According to r²SCAN, Mo2PtC (P-3m1) has an unscreened Drude plasma frequency ħω_p of 6.09 eV, an unscreened plasma energy (minimum over polarisation directions) of 4.38 eV, a lowest volume plasmon energy E_p of 18.14 eV, a plasmonic quality factor −ε_1/ε_2 at 633 nm of 0.40, a solar absorptivity of the opaque material of 36 % and a visible light transmittance of a 10 nm film of 23 %.
At the PBEsol on HSE06 bands level, conduction electrons in In₃AlAs₄ (indium aluminum arsenide) (P-43m) shows a high-energy cut-off of the phonon spectrum of 42 meV.
According to r²SCAN, Y₂RuPdC (yttrium ruthenium palladium carbide) (P4/mmm) has an interband contribution to ε_2 at 0.5 eV of 47, an interband contribution to ε_2 at 0.75 eV of 28, an interband contribution to ε_2 at 1 eV of 15, an interband contribution to ε_2 at 1.25 eV of 19, an interband contribution to ε_2 at 1.5 eV of 12 and an interband contribution to ε_2 at 2 eV of 9.7.
According to LDA, zinc-blende CdSe (F-43m) (-3% uniaxial strain along [110]) has a total energy per atom referenced to zero strain of 3.760 meV atom⁻¹ and a σ_uniaxial (tensile > 0) of -1.449 GPa.
At the r²SCAN level, In₃Al₂As₅ (indium aluminum arsenide) (C2/m) shows a cell volume per atom of 21.1 Å3/atom.
At the r²SCAN level, Zr₃NiSb₇ (zirconium nickel antimonide) (Pnma) shows an interband contribution to ε_2 at 3 eV of 21 and an interband contribution to ε_2 at 5 eV of 11.
According to r²SCAN, Sr3Ir4In4 (I-43m) has a modulus of rigidity (G) of 36.6 GPa, a Young's modulus of 96.9 GPa, a Poisson ratio (ν) of 0.32, a crystal density of 9.13 g/cc, a K of 92.1 GPa and a universal anisotropy of 0.29.
According to r2SCAN+rVV10, amorphous Ge25Se55Te20 (remark: a learned potential made the glass) has a volumetric mass density of 4.43 g/cc.